First-principles data

calcium zinc carbide CaZnC<sub>3</sub> (space group P6/mmm, no. 191) / PBEsol / volume of the unit cell (Z = 2) 136.0 Å³ / volume per atom 13.60 Å³
Ho-Rh-Sn compound HoRhSn (space group P-62m, no. 189) / r2SCAN / volume of the unit cell 185.8 Å³ / number of atoms in the cell 9
SrSnO3 (space group R-3) / WC / volume of the conventional unit cell (hexagonal axes) 448.7 Å³ / number of formula units Z 6
BaSrZnP2 (space group Cmc2_1, orthorhombic) / HSE06 / volume of the conventional unit cell (20 atoms) 539.0 Å³
cubic AlN (space group F-43m, no. 216) / PBEsol+D3(BJ)-ATM / cell volume V 82.67 Å³ / number of atoms in the cell 8
LiIO<sub>3</sub> (space group P6<sub>3</sub>, no. 173) / PBE / volume of the conventional unit cell (Z = 2) 140.9 Å³
Ti<sub>3</sub>SiO<sub>8</sub> (space group C2/m, no. 12) / PBEsol / conventional cell volume 232.9 Å³ / number of atoms in the cell 24
Fe-Co compound Fe<sub>5</sub>Co<sub>3</sub> (space group Im-3m, no. 229) / PET-OMat-S (machine-learned potential) / volume of the conventional unit cell 183.9 Å³ / number of formula units Z 2 / volume per atom 11.50 Å³
cubic Pr<sub>2</sub>O<sub>3</sub> / r2SCAN / unit cell volume (Z = 16) 1423 Å³
rhombohedral Bi2Se3 (space group R-3m) / PBE+D3(BJ) / cell volume (hexagonal axes) 422.9 Å³ / number of atoms in the cell 15 / volume per atom 28.20 Å³
Nb<sub>3</sub>Ta<sub>2</sub>CN<sub>4</sub> (space group P3m1, no. 156) / MACE-MPA-0 (machine-learned potential) / volume of the conventional unit cell (Z = 1) 110.4 Å³
Sc-Mg-Co compound ScMg<sub>3</sub>Co<sub>8</sub> (space group P3m1, no. 156) / r2SCAN / cell volume V (Z = 1) 160.1 Å³
NaCuS (space group P4/nmm) / mBEEF / unit cell volume 99.42 Å³ / number of atoms in the cell 6
Heusler Pd<sub>2</sub>LiSi / r2SCAN / unit-cell volume 205.8 Å³ / number of formula units Z 4
CO2 (space group R-3m) / r2SCAN+rVV10 / volume of the unit cell (hexagonal axes) 122.0 Å³ / number of formula units Z 3
Mn-Pd-Bi compound Mn<sub>2</sub>Pd<sub>8</sub>Bi (space group C2/m, no. 12) / r2SCAN / unit-cell volume 346.3 Å³ / number of formula units Z 2